Task: estimate the TPSS result for Ba2CdC3N6 [C2/m] (remark: doubtful: it includes the strain energy of another functional's geometry).
Answer: energy of mixing from CdCN2 and BaCN2 in the R-3m structure 23.61 meV/atom